## Sn4SeTe3 [Pmmm]
HSE06 results
computed band gap: 0.00 eV